Task: estimate the PBE0 result for Ra2LaReO6 [Fm-3m, no. 225].
Answer: unit-cell volume 651.2 Å³ and number of formula units Z 4

Q: What does HSE06 hybrid DFT give for RbCuF6 [R-3] (remark: doubtful: two programs disagree under PBEsol)?
A: The unit-cell volume (hexagonal axes, Z = 3) is 386.0 Å³.

Task: estimate the r2SCAN meta-GGA result for In2S3 [Fddd, no. 70].
Answer: unit-cell volume 1846 Å³ and number of formula units Z 16

Q: What does rev-vdW-DF2 give for AuAsS [Pca2_1, no. 29]?
A: The unit-cell volume is 265.1 Å³, the number of formula units Z is 4 and the volume per atom is 22.09 Å³.

Task: estimate the MACE-MPA-0 (machine-learned potential) result for ZnCdHg3STe4 [Cm, no. 8].
Answer: unit-cell volume (20 atoms) 666.2 Å³

Q: What does BLYP give for 211 MAX phase Ti2AlC?
A: The unit-cell volume (8 atoms) is 115.6 Å³.

Task: estimate the MACE-MPA-0 (machine-learned potential) result for Bi [P4/nmm, no. 129].
Answer: unit-cell volume (2 atoms) 69.57 Å³ and volume per atom 34.78 Å³

Q: What does SevenNet-0 (machine-learned potential) give for SrPb3Sb2O [Imm2, no. 44] (remark: doubtful: it relaxed to a cell whose proportions differ from the given one's by over 8%)?
A: The unit-cell volume is 413.8 Å³, the number of atoms in the cell is 14 and the volume per atom is 29.56 Å³.

Q: What does DFT (PBEsol) give for Zr2Ta3NbN2 [P4mm, no. 99]?
A: The unit-cell volume is 120.4 Å³ and the number of formula units Z is 1.

Task: estimate the MACE-MPA-0 (machine-learned potential) result for clinoenstatite (MgSiO3) [P21/c].
Answer: unit-cell volume 433.4 Å³, number of atoms in the cell 40 and volume per atom 10.84 Å³

Q: What does PBE+U give for MnTi2O4 [Fd-3m]?
A: The unit-cell volume (Z = 8) is 647.4 Å³.

Q: What does r2SCAN meta-GGA give for La2CuRhO6 [P2_1/m, no. 11]?
A: The unit-cell volume (40 atoms) is 486.8 Å³ and the volume per atom is 12.17 Å³.